Calculated properties

At the r2SCAN+U level, a random alloy of Ni0.917Mg0.083Ta2O6 [P42/mnm] shows a mean absolute spin magnetic moment within Ni atomic spheres of 1.71 μ_B.
According to r2SCAN+U, a disordered solid solution of LuVxCo1−xO3 (x = 0.25) [Pnma] has a mean absolute spin magnetic moment within Co atomic spheres of 0.17 μ_B and a mean absolute spin magnetic moment within V atomic spheres of 1.25 μ_B.
At the r2SCAN+U level, a random alloy of Sr0.125Ca0.875V3O7 [Pnma] shows a mean absolute spin magnetic moment within V atomic spheres of 0.70 μ_B.
According to r2SCAN, a disordered solid solution of BexMn1−xSe (x = 0.5) [F-43m] has a mean absolute spin magnetic moment within Mn atomic spheres of 4.22 μ_B.
At the r2SCAN level, a disordered solid solution of GdxY1−xNbO4 (x = 0.625) [C2/c] shows a mean absolute spin magnetic moment within Gd atomic spheres of 6.88 μ_B.